First-principles data

With HSE06 with spin–orbit coupling, we obtain for CB electrons in NaAu(SO4)2 (P2_1/c) (remark: The electrons are so heavy that they may hop rather than move in bands, which the calculation assumes) a highest power factor normalised by the relaxation time at room temperature of 5.9 ×10¹⁰ W/(m K² s), a highest power factor normalised by the relaxation time at 600 K of 4.2 ×10¹⁰ W/(m K² s) and a highest power factor normalised by the relaxation time at 900 K of 3.0 ×10¹⁰ W/(m K² s).
With HSE06 with spin–orbit coupling, we obtain for positive charge carriers (holes) in calcite-type InBO3 a highest power factor normalised by the relaxation time at room temperature of 37 ×10¹⁰ W/(m K² s), a highest power factor normalised by the relaxation time at 600 K of 66 ×10¹⁰ W/(m K² s) and a highest power factor normalised by the relaxation time at 900 K of 79 ×10¹⁰ W/(m K² s).
With r²SCAN with spin–orbit coupling, we obtain for CB electrons in La2S3 (Pnma) a highest power factor normalised by the relaxation time at room temperature of 2.9 ×10¹⁰ W/(m K² s), a highest power factor normalised by the relaxation time at 600 K of 7.5 ×10¹⁰ W/(m K² s) and a highest power factor normalised by the relaxation time at 900 K of 13 ×10¹⁰ W/(m K² s).
With r²SCAN with spin–orbit coupling, we obtain for positive charge carriers (holes) in beta-Zr2N2S (remark: The undoped crystal's own electrons and holes change the coefficient by 10 μV/K or more up to 10¹⁸ per cm³ at 900 K, and the second set's often at heavier doping and lower temperature too. Those values hang on the gap, and on giving electrons and holes the same relaxation time. r2SCAN usually makes a gap too narrow. HSE06 gives these bands a gap of 1.43 eV) a highest power factor normalised by the relaxation time at room temperature of 2.9 ×10¹⁰ W/(m K² s) and a highest power factor normalised by the relaxation time at 600 K of 6.8 ×10¹⁰ W/(m K² s).
Calculations on electrons in NaHSO4 (P21/c) with HSE06 with spin–orbit coupling yield a highest power factor normalised by the relaxation time at room temperature of 3.1 ×10¹⁰ W/(m K² s), a highest power factor normalised by the relaxation time at 600 K of 8.5 ×10¹⁰ W/(m K² s) and a highest power factor normalised by the relaxation time at 900 K of 16 ×10¹⁰ W/(m K² s).
Calculations on positive charge carriers (holes) in BaPb (Cmcm) with HSE06 with spin–orbit coupling yield a highest power factor normalised by the relaxation time at room temperature of 0.0024 ×10¹⁰ W/(m K² s).
Calculations on positive charge carriers (holes) in Sr3Cu2Sc2O5S2 (I4/mmm) with r²SCAN with spin–orbit coupling yield a highest power factor normalised by the relaxation time at room temperature of 9.6 ×10¹⁰ W/(m K² s), a highest power factor normalised by the relaxation time at 600 K of 18 ×10¹⁰ W/(m K² s) and a highest power factor normalised by the relaxation time at 900 K of 25 ×10¹⁰ W/(m K² s).
With r²SCAN with spin–orbit coupling, we obtain for electrons in Ba2ZnO3 (C2/c) a highest power factor normalised by the relaxation time at room temperature of 2.6 ×10¹⁰ W/(m K² s), a highest power factor normalised by the relaxation time at 600 K of 7.2 ×10¹⁰ W/(m K² s) and a highest power factor normalised by the relaxation time at 900 K of 13 ×10¹⁰ W/(m K² s).
Calculations on CB electrons in GeAs2 (Pbam) with r²SCAN with spin–orbit coupling (remark: The undoped crystal's own electrons and holes change the coefficient by 10 μV/K or more up to 10¹⁸ per cm³ at 900 K, and the second set's often at heavier doping and lower temperature too. Those values hang on the gap, and on giving electrons and holes the same relaxation time. r2SCAN usually makes a gap too narrow. HSE06 gives these bands a gap of 1.24 eV) yield a highest power factor normalised by the relaxation time at room temperature with a Seebeck coefficient of magnitude no less than 100 microvolts per K of 12 ×10¹⁰ W/(m K² s).
With r²SCAN with spin–orbit coupling, we obtain for CB electrons in Ti3SnO8 (Immm) a highest power factor normalised by the relaxation time at room temperature of 12 ×10¹⁰ W/(m K² s), a highest power factor normalised by the relaxation time at 600 K of 34 ×10¹⁰ W/(m K² s) and a highest power factor normalised by the relaxation time at 900 K of 52 ×10¹⁰ W/(m K² s).
With r²SCAN with spin–orbit coupling, we obtain for holes in Zn(HSeO3)2·2H2O (P21/c) (remark: The holes are so heavy that they may hop rather than move in bands, which the calculation assumes) a highest power factor normalised by the relaxation time at room temperature of 11 ×10¹⁰ W/(m K² s), a highest power factor normalised by the relaxation time at 600 K of 10 ×10¹⁰ W/(m K² s) and a highest power factor normalised by the relaxation time at 900 K of 11 ×10¹⁰ W/(m K² s).
Calculations on CB electrons in Sr3Zr2O7 (I4/mmm) with HSE06 with spin–orbit coupling yield a highest power factor normalised by the relaxation time at room temperature of 5.7 ×10¹⁰ W/(m K² s), a highest power factor normalised by the relaxation time at 600 K of 14 ×10¹⁰ W/(m K² s) and a highest power factor normalised by the relaxation time at 900 K of 26 ×10¹⁰ W/(m K² s).